Simulation summary

Compound; Symmetry; Functional; Remark; Result
GaPtV; #194; HSE06; "not the ground state; doubtful"; cell volume (6 atoms) 86.23 Å³
GaNaSeTe; #156; PBE+D3(BJ); -; conventional cell volume (Z = 2) 232.6 Å³
Ta4HfC5; #12; PBEsol; -; unit cell volume (Z = 2) 223.5 Å³
rock salt YS; #225; SCAN; -; cell volume (Z = 4) 168.3 Å³